1. TbAgSe2 [Pnma]: HSE06 (remark: 4f levels left out) calculated band gap 2.68 eV
2. Pb6PoS5 [C2/m]: r2SCAN+rVV10 calculated band gap 0.49 eV
3. Cu4SiGeS6 [P1]: evGW0@r2SCAN calculated band gap 1.27 eV
4. Nb6AlIn2C3 [Cm]: HSE06 calculated band gap 0.00 eV
5. MoO(AsF6)F3 [P2_1/c]: HSE06 calculated band gap 5.58 eV
6. AgMgGaSe3 [Cm]: HSE06 calculated band gap 1.30 eV
7. Mg9Ir2Te59O130 [P1]: HSE06 calculated band gap 2.70 eV
8. Mo2As2P [Cm]: HSE06 calculated band gap 0.00 eV